Calculated properties

crystal & space group & method & remark & result \\
\hline
c-ZrO$_2$ & - & r²SCAN+rVV10 & - & unit cell volume 131.2 Å³; number of formula units Z 4 \\
cubic BaF$_2$ & - & SevenNet-0 (machine-learned potential) & - & volume of the conventional unit cell 247.0 Å³; number of atoms in the cell 12 \\
B$_7$N$_4$As$_3$ & I$\bar{4}$m2, tetragonal & r2SCAN & - & unit-cell volume (Z = 2) 248.1 Å³ \\
CsKRbBiF6 & R3 & r2SCAN & - & unit cell volume (hexagonal axes, 30 atoms) 645.3 Å³ \\
HfAuIn & F$\bar{4}$3m, cubic & HSE12 & - & unit-cell volume (12 atoms) 265.7 Å³; volume per atom 22.14 Å³ \\
SrYS$_2$ & Fd$\bar{3}$m, cubic & r2SCAN & - & cell volume 1522 Å³; number of formula units Z 16 \\
stishovite (SiO$_2$) & P4$_2$/mnm, tetragonal & PBEsol & - & unit-cell volume 47.13 Å³; number of formula units Z 2 \\
Ca$_2$MgNi$_3$N$_3$ & P4$_2$/mmc, tetragonal & PBEsol & - & volume of the conventional unit cell 242.1 Å³; number of formula units Z 2 \\
Ti3VO8 & C222 & r²SCAN+U+rVV10 & - & unit-cell volume 272.4 Å³; number of atoms in the cell 24 \\
BaZrO$_3$ & I4/mcm, tetragonal & rigid-ion Morse (force field) & doubtful & conventional cell volume (20 atoms) 295.5 Å³ \\
Ca3Sb2 & P-3m1 & r²SCAN+rVV10 & - & cell volume V (Z = 1) 166.6 Å³; volume per atom 33.33 Å³ \\
FePSe & Pmn2$_1$, orthorhombic & HSE06 & - & unit cell volume (Z = 2) 88.88 Å³ \\
RbAgO$_2$ & Pmmm, orthorhombic & LDA & - & unit cell volume (4 atoms) 64.15 Å³ \\
ZnTlScO$_4$ & R3m, rhombohedral & r2SCAN & - & cell volume V (hexagonal axes, Z = 3) 276.4 Å³ \\
Nb$_2$V$_3$B$_6$ & Cmmm, orthorhombic & r2SCAN & - & unit cell volume (22 atoms) 211.0 Å³ \\
Na$_2$GaAlO$_4$ & C2/m, monoclinic & SevenNet-l3i5 (machine-learned potential) & - & unit cell volume 163.7 Å³; number of formula units Z 2; volume per atom 10.23 Å³ \\